| crystal | space group | system | method | relative coherence contribution to the lattice thermal conductivity at 300 K (BTE, HSE06, mass of one element modified) [%] | proportion of heat-carrying phonon scattering due to 4-phonon interactions at 300 K (Peierls-Boltzmann equation, HSE06 hybrid functional, one element assigned a different mass) [%] | κL-weighted median phonon MFP at 300 K (HSE06 BTE, one element's atomic mass modified) [nm] | a-axis lattice thermal conductivity at 300 K (BTE, HSE06, atomic mass of one element modified) [W/m-K] | b-axis lattice thermal conductivity κ_lat at 300 K with mass substitution on one element (HSE06, phonon BTE) [W/m-K] | κ_lat,c (300 K, BTE, HSE06, mass substitution on one element) [W/m-K] |
|---|---|---|---|---|---|---|---|---|---|
| chalcopyrite magnesium silicon arsenide | I4̄2d, no. 122 | temperature: 300, mass of: Si, mass: 116.2 | Boltzmann equation in the hybrid HSE06, with Si's mass set to 116.2 | 0.86 | 7.9 | 151.8 | 14.09 | 14.09 | 15.47 |